Calculated properties

1. B2 Mg1 O4 (I4̄, No. 82): r²SCAN formation energy per atom -2.71 eV per atom
2. Ca2 Cd1 Pt2 (Immm, No. 71): r²SCAN ρ 8.69 g/cm3, decomposition energy (negative if stable) -29 meV/atom, cohesive energy 4.21 eV per atom, DOS at the Fermi level 0.41 per eV per atom